Computed values

monoclinic SnAl3Pt2Ca2 (Cm, #8) by DFT-r2SCAN -> energy above hull 60 meV/atom, cohesive energy 4.60 eV/atom, states at Fermi level 0.36 per eV per atom, unenhanced Sommerfeld coefficient 6.72 mJ/(mol K²), density 6.80 g/cm³, formation energy with spin-orbit coupling -0.900 eV/atom
tetragonal Ag4Ni5 (I4/mmm, #139), in the Pd5Ag4 lattice by PBEsol+DMFT -> electronic heat capacity coefficient γ 134.46 mJ/(mol K²)
monoclinic Cu5Co (P2/m, #10) by PBEsol+DMFT -> electronic heat capacity coefficient γ 32.196 mJ/(mol K²)
3R-copper indium oxide (CuInO2) by DFT-PBEsol -> heat capacity at constant pressure at 300 K 80.84 J/(mol K), entropy at 298.15 K 97.72 J/(mol K)
orthorhombic AgRuMg4La2 (Amm2, #38) by DFT-r2SCAN -> energy above hull 9 meV/atom, cohesive energy 3.20 eV/atom, states at Fermi level 0.71 per eV per atom, unenhanced Sommerfeld coefficient 13.36 mJ/(mol K²), density 4.97 g/cm³
tetragonal MoTa6 (I4/mmm, #139) by DFT-r2SCAN -> energy above hull 16 meV/atom, cohesive energy 7.68 eV/atom, states at Fermi level 1.11 per eV per atom, unenhanced Sommerfeld coefficient 18.41 mJ/(mol K²), density 15.88 g/cm³, formation energy with spin-orbit coupling -0.062 eV/atom
hexagonal Ni12Sc2P7 (P-6, #174) by DFT-r2SCAN -> energy above hull 0.0 meV/atom, cohesive energy 4.97 eV/atom, states at Fermi level 0.52 per eV per atom, unenhanced Sommerfeld coefficient 25.8 mJ/(mol K²), density 6.82 g/cm³
cubic GaIrRuCr(110) slab (F-43m, #216), 4.2 Å thick by PBEsol+DMFT (remark: not the ground state) -> electronic heat capacity coefficient γ 13.552 mJ/(mol K²)